Calculations on LaY<sub>3</sub>Si<sub>4</sub> (space group Amm2) with MACE-MPA-0 (machine-learned potential) yield a conventional cell volume of 364.1 Å³ and a number of formula units Z of 2.

Calculations on InGaAs<sub>2</sub> (space group I-42d) with hybrid DFT (HSE06) yield a volume of the unit cell of 408.5 Å³ and a number of formula units Z of 4.